First-principles data

Na<sub>2</sub>GaF<sub>5</sub> [P4/mmm] was studied in HISS, where its cell volume (8 atoms) equals 117.3 Å³ and its volume per atom equals 14.66 Å³. Within HSE06, Rh<sub>3</sub>PtAl<sub>4</sub> [Pmmm] is found to have a cell volume of 107.4 Å³, a number of formula units Z of 1 and a volume per atom of 13.43 Å³. CuO [P6<sub>3</sub>/mmc] was studied in PBEsol, where its cell volume equals 149.3 Å³, its number of atoms in the cell equals 12 and its volume per atom equals 12.44 Å³. Within PET-OMat-S (machine-learned potential), NaVF<sub>4</sub> [P2<sub>1</sub>/c] is found to have a cell volume (24 atoms) of 330.2 Å³.